First-principles data

## Sr3Fe2TiO9 (P-3m1)
r²SCAN results
⟨μ_spin(Fe)⟩ including induced moments: 3.98 μB

## rhombohedral Zn2V3O8 (R-3m)
r2SCAN+U results
⟨μ_spin(V)⟩ including induced moments: 1 μB

## tetragonal VH2 (I4/mmm)
r²SCAN results
remark: The state that began with all its spins parallel has lost its moments, and lies 139 meV per spin above this order in r2SCAN, which is far more than parallel spins do in the model. So its spins don't follow the model, and none of these values can be relied on
⟨μ_spin(V)⟩ including induced moments: 1.86 μB

## orthorhombic Sr2CrN3 (Cmcm)
r²SCAN results
⟨μ_spin(Cr)⟩ including induced moments: 0.37 μB